{"compound": "Hf2S4Br3Cl", "space_group": "P1", "method": "rVV10", "unit cell volume [Å³]": 256.5, "number of formula units Z": 1}
{"compound": "CoIr2Mo", "space_group": "Ama2", "method": "MACE-MPA-0 (machine-learned potential)", "unit cell volume [Å³]": 219.4, "number of atoms in the cell": 16, "volume per atom [Å³]": 13.71}
{"compound": "AlGa2BAs4", "space_group": "Pm", "method": "MACE-MPA-0 (machine-learned potential)", "unit cell volume [Å³]": 168.4, "number of atoms in the cell": 8, "volume per atom [Å³]": 21.06}
{"compound": "MnAlSi", "space_group": "P4/mmm", "method": "PBE", "unit cell volume (Z = 2) [Å³]": 73.38}